Simulation summary

Formula  Space group  System  Functional  Remark  Result
Sc4HfN5  I4/m  spin-orbit: if heavy  Ziman's formula (on r2SCAN's electron-phonon coupling, with PBEsol's spin-orbit correction)  -  (1/ρ)(dρ/dT) of the phonon-limited resistivity at room temperature in r2SCAN with any SOC correction 0.538 % per K
P63/mmc Zn(0001) on R-3m GeSb2Te4(0001)  -  -  r2SCAN+rVV10  -  minimum distance across the interface d_min 2.90 angstrom
Re2BeB3  P3m1  -  DFT-r2SCAN  -  bulk modulus 290 GPa
ZrSe2 on Sb2Te3  -  -  r2SCAN+rVV10 with HSE06 band edges  -  CBO (ZrSe2 relative to Sb2Te3) -0.300 eV
CaLaPd5Sn2  P4/mmm  -  DFT-r2SCAN  -  σ_abs/V for a small spherical nanoparticle in water at λ = 400–700 nm 21 μm²/μm³; σ_abs/V for a small spherical nanoparticle in water at λ = 700–1350 nm 7.7 μm²/μm³
WRe4Al4  I4/mmm  -  DFT-r2SCAN  -  shear modulus 151 GPa; Young's modulus E 376 GPa
NdScO3  Pnma  -  DFT (LDA)  -  isotropic shear modulus 89.9 GPa; Young's modulus (isotropic average) 233 GPa; effective isotropic Poisson ratio 0.293; single-crystal elastic constant C11 300 GPa; single-crystal elastic constant C12 126 GPa; single-crystal elastic constant C13 147 GPa
Ni2Co3Te3O16  Cm  -  r2SCAN+U  -  elastic constant C44 45.8 GPa; elastic constant C55 44.7 GPa; elastic constant C66 86.4 GPa; elastic constant C15 8.9 GPa; elastic constant C25 3.2 GPa; elastic constant C35 10.0 GPa
ZnInGa6  P4/mmm  -  DFT-r2SCAN  -  mean atomic volume 18.5 Å3/atom
ZrRh3B  Pm-3m  p-type conduction  r2SCAN + SOC  The undoped crystal's own electrons and holes change the coefficient by 10 μV/K or more up to 10²⁰ per cm³ at 300 K, up to 10²⁰ at 600 K and up to 10²¹ at 900 K, and the second set's often at heavier doping and lower temperature too. Those values, of which some even have their sign reversed, hang on the overlap, and on giving electrons and holes the same relaxation time. r2SCAN can close a real gap. HSE06 gives these bands no gap  S at carrier concentration 1e+18 cm⁻³ and T = 600 K -5 μV K⁻¹; S at carrier concentration 1e+19 cm⁻³ and T = 600 K -3 μV K⁻¹; S at carrier concentration 1e+20 cm⁻³ and T = 600 K 25 μV K⁻¹; S at carrier concentration 1e+21 cm⁻³ and T = 600 K 111 μV K⁻¹
Cs3Pb2I3Br4  Immm  -  r2SCAN+rVV10  -  mean atomic volume 46.5 Å3/atom
(111)-oriented double perovskite Ba2ZnUO6 surface  -  -  band alignment in G0W0 (on r2SCAN's bands)  edges about 1.2 eV deeper on a face of like energy  E_vac − E_VBM (G0W0, lowest-energy surface) 5.44 eV; G0W0 electron affinity of the most stable surface 1.11 eV